Calculated properties

| formula | symmetry | system | method | remark | result |
|---|---|---|---|---|---|
| BeMgO2 | I-42d | temperature: 300 | r2SCAN | - | lattice thermal conductivity in its best direction at 300 K by the Boltzmann equation in r2SCAN 34.55 W/(m K); mean lattice thermal conductivity with one isotope of each element at 300 K by the Boltzmann equation in r2SCAN 34.17 W/(m K); share of the heat-carrying phonons' scattering that is by four-phonon collisions at 300 K by the Boltzmann equation in r2SCAN 2.7 %; free path beyond which half of the heat is carried at 300 K by the Boltzmann equation in r2SCAN 50.3 nm; lattice thermal conductivity along a at 300 K by the Boltzmann equation in r2SCAN 34.55 W/(m K); lattice thermal conductivity along b at 300 K by the Boltzmann equation in r2SCAN 34.55 W/(m K) |
| C18H12Br5Fe2N6S6 | R3 | - | r2SCAN+rVV10 | - | bulk modulus 14 GPa |
| TaCoRuAl5 | Pmm2 | - | r2SCAN | - | density 6.971 g/cm³; mean distance to the nearest neighbour 2.580 Å; lattice constant a 3.094 Å; lattice constant b 4.116 Å; lattice constant c 8.900 Å; mean distance from the Ru site to its 12 nearest neighbours 2.752 Å |
| FeNbRuSc | P4mm | - | r2SCAN | - | volume 16 Å³/atom |
| RhTeY | F-43m | - | r2SCAN | - | strongest infrared line 184 cm-1; strongest infrared line's intensity 347 km/mol; total infrared intensity 462 km/mol; highest polar longitudinal frequency 200 cm-1 |
| Co3Sn2Ti2 | P-4m2 | - | r2SCAN | the magnetic order is undecided | magnetic moment 0.3 μB/atom |
| Ti5AlSb2 | I4/mcm | (101) surface, 6.9 Å film | PET-OMAD-S (machine-learned potential) | - | surface energy 1.7 J/m2 |
| monolayer SnS2 in contact with Bi(0001) | - | - | r2SCAN+rVV10 | - | unrelaxed work of separation 0.314 J/m²; spacing 3.17 Å; work function of the contact 3.99 eV; change of vacuum level on adding the sheet 1.14 eV |
| Pr6Fe13Sn | I4/mcm | - | r2SCAN | - | net moment without 4f moments 0.00 μB per formula unit |
| orthorhombic PtSi(101)/tetragonal TiSb2(101) junction | - | - | r2SCAN+rVV10 | - | work of separation 2.04 J/m²; shortest distance across 2.54 Å; contact potential 0.75 eV |
| Cs2HgSnTe4 | Fddd | temperature: 300 | Boltzmann equation in r2SCAN+rVV10 | - | mean lattice thermal conductivity in r2SCAN with dispersion forces at 300 K 0.26 W/(m K); lattice thermal conductivity in its worst direction at 300 K by the Boltzmann equation in r2SCAN 0.20 W/(m K); ratio of the best direction's lattice thermal conductivity to the worst's at 300 K by the Boltzmann equation in r2SCAN 1.56; mean width of the phonons, as a share of their frequency, at 300 K by the Boltzmann equation in r2SCAN 7.10 %; share of the lattice thermal conductivity that is tunnelling between modes at 300 K by the Boltzmann equation in r2SCAN 34.00 % |
| CsNa2NbO4 | I-42m | - | LDA | - | mean electronic relative permittivity 3.015; long-wavelength refractive index (mean over directions) 1.736; birefringence (extraordinary less ordinary index) 0.017 |
| AlMn | Pm-3m | -0.8% equibiaxial strain in (110) | PBEsol | - | lowest optical phonon at the zone centre (negative if imaginary) 343.4 cm⁻¹ |
| F6InTiZn | C2/c | - | r2SCAN+U | - | electron mass (at 3° from a) 45 m_e |
| Ca5FeO6 | C2/m | absolute temperature 600 K | r2SCAN+U | - | cubic forces at classical thermal displacements percent of harmonic 21; four phonon percent of heat carrying phonons scattering 25 |
| β-N4Si3 | P63/m | oxygen substitutional on nitrogen next to a carbon substitutional on silicon | HSE06 | - | transition level above valence band (+1/0) 3.25 eV; transition level below conduction band (+1/0) 2.52 eV; transition level above valence band (0/-1) 3.86 eV; transition level below conduction band (0/-1) 1.92 eV; transition level above valence band (-1/-2) 4.64 eV; transition level below conduction band (-1/-2) 1.13 eV |
| Au2ClCs6F3 | C2/m | - | r2SCAN+rVV10 | - | formation energy -1.9 eV/atom |
| HgMg5S4Te2 | P3m1 | - | MS0 | - | volume 27 Å³/atom |
| Se8Ti4V | C2/m | - | r2SCAN | - | states at the Fermi level per eV per atom of its element (Ti 3d) 1.10; states at the Fermi level per eV per atom of its element (V 3d) 0.40; states at the Fermi level per eV per atom of its element (Se 4p) 0.089 |
| Na2CeCrSe4 | P2/m | - | r2SCAN | - | mean Bader charge (Na) 0.86 e; mean Bader charge (Ce) 1.81 e; mean Bader charge (Cr) 1.27 e; mean Bader charge (Se) -1.20 e |
| 4H-CSi | P63mc | silicon vacancy defect next to a boron substitutional on carbon | HSE06 | B_C–v_Si can rearrange into a lower defect | metastable transition level above valence band (+3/+2) 0.64 eV; metastable transition level below conduction band (+3/+2) 2.50 eV; metastable transition level above valence band (+2/+1) 0.08 eV; metastable transition level below conduction band (+2/+1) 3.06 eV |
| β-O4SiSr2 | P21/c | holes | r2SCAN with spin–orbit coupling | The holes are so heavy that they may hop rather than move in bands, which the calculation assumes | Seebeck coefficient at 600 K (doping 1e+18 per cm³) 791 μV/K; Seebeck coefficient at 600 K (doping 1e+19 per cm³) 593 μV/K; Seebeck coefficient at 600 K (doping 1e+20 per cm³) 395 μV/K; Seebeck coefficient at 600 K (doping 1e+21 per cm³) 201 μV/K |
| MoNb3Ru2 | Cmmm | - | PBEsol | - | lowest optical phonon at the zone centre (negative if imaginary) 120.0 cm⁻¹ |
| FeNiRhV | Pmmm | - | r2SCAN | - | interband ε2 (0.5 eV) 37; interband ε2 (0.75 eV) 31; interband ε2 (1 eV) 32; interband ε2 (1.25 eV) 37; interband ε2 (1.5 eV) 46; interband ε2 (2 eV) 51 |
| CaScHfIr2 | I-4m2 | - | r2SCAN | - | interband ε2 (0.5 eV) 37; interband ε2 (0.75 eV) 28; interband ε2 (1 eV) 16; interband ε2 (1.25 eV) 15; interband ε2 (1.5 eV) 16; interband ε2 (2 eV) 18 |
| defect chalcopyrite CdGa2Se4 | I-4 | - | r2SCAN+rVV10 | - | elastic constant (C16) -1.2 GPa |
| enargite-type Cu3PS4 | - | vanadium substitutional on copper, crystallographic site 2a located at 0, 0.15, 0 | r2SCAN with HSE06 band edges | - | zero phonon line (hole capture at charge 0) 1.45 eV; relaxation energy (hole capture at charge 0) 0.43 eV; mean phonon energy (hole capture at charge 0) 27 meV; lower bound on the Huang Rhys factor (hole capture at charge 0) 15.8; classical barrier to nonradiative capture (hole capture at charge 0) 0.61 eV; emission peak if radiative (hole capture at charge 0) 1.02 eV |
| FeTa(110) surface | Pm-3m | 8.6 Å thick layer | PBEsol | - | density of states within about 0.2 eV of the Fermi level 0.834 states/eV per atom; spin polarisation near the Fermi level 32.93 %; largest spin moment on one atom 0.792 μB; magnetocrystalline anisotropy (positive for an easy axis) 0.044 meV/atom; magnetocrystalline anisotropy per area of the film (positive for an easy axis) 0.438 mJ/m²; orbital moment of the most magnetic element 0.015 μB |
| Nb3Sc2Si3 | Amm2 | - | r2SCAN | - | nearest neighbours (Nb–Si) 2.65 Å; nearest neighbours (Sc–Si) 2.66 Å; nearest neighbours (Nb–Nb) 2.67 Å |
| CePt4P2 | Pnma | - | r2SCAN | - | colour CIELAB (L*) 75; colour CIELAB (a*) 1; colour CIELAB (b*) 5; colour CIELAB (C*) 5 |
| AlN2Ti3 MAX phase | - | - | r2SCAN | - | shear modulus 137 GPa; Young's modulus 332 GPa; Poisson ratio 0.21; density 4.64 g/cm³; hydrostatic bulk modulus 194 GPa; universal anisotropy index 0.02 |
| HgSe2Zn | R3m | - | r2SCAN+rVV10 | - | electron density of states mass 0.039 m_e; effective density of conduction states at 300 K 1.9e+17 per cm³; distance to the next conduction band 1.93 eV; hole mass 0.57 m_e; hole density of states mass 1.3 m_e; effective density of valence states at 300 K 3.9e+19 per cm³ |